Computed values

formula  symmetry  system  method  remark  ΔEf [eV/atom]
Ba4Zn2Ga  R-3m  -  r2SCAN  -  -0.2
Ge3MgZn2  Cmmm, No. 65  -  PBEsol+D3(BJ)  -  0.0
Cu2LiSe4Ta  P-42m, No. 111  -  r²SCAN+rVV10  -  -0.8
K4Ba2Y2Se6IBr  Pm  -  r2SCAN  -  -2.0
NSc2SnTi  P4/mmm, No. 123  -  HSE06  -  -1.1
B2CoFeY  I-4m2, No. 119  -  r2SCAN  -  -0.4
brownmillerite Ba2In2O5  -  -  r²SCAN+rVV10  -  -2.4
Br6Na2SnSr  R3, No. 146  -  HSE06  -  -1.7
Rb3InOS2  C2/m  -  r²SCAN+rVV10  -  -1.4
AlCuNbRu  F-43m, No. 216  -  r2SCAN  -  -0.4
CeTcPH  P4/nmm  -  r2SCAN  -  -0.9
SnGeSe4  P2221  4 + 4 superlattice  r²SCAN+D3(BJ)  doubtful: it includes the strain energy of another functional's geometry  -0.3
Sc4PtAuAg6  I4mm  -  PET-OMat-S (machine-learned potential)  -  -0.5
GeIrYb  Pnma, No. 62  -  r2SCAN  -  -0.9
BiSc2Te  Pbcm, No. 57  -  r²SCAN+rVV10  -  -1.1
Au2GaPdZr8  P422, No. 89  -  PBEsol  -  -0.4